Simulation summary

Q: What does r²SCAN give for HfTiMoPt (space group P4mm)?
A: The cell volume V is 67.39 Å³, the number of formula units Z is 1 and the volume per atom is 16.85 Å³.

Q: What does r²SCAN give for tetragonal GdPuO₄ (space group I4₁/amd, #141)?
A: The cell volume V (Z = 4) is 307.0 Å³.

Q: What does Buckingham (force field) give for orthorhombic titanium(IV) oxide (TiO₂) (space group Pnma, #62) (remark: doubtful: it relaxed to a cell whose proportions differ from the given one's by over 8%)?
A: The cell volume V is 206.6 Å³, the number of atoms in the cell is 12 and the volume per atom is 17.21 Å³.

Q: What does r2SCAN+U give for trirutile Cr₂WO₆?
A: The cell volume V (18 atoms) is 187.2 Å³.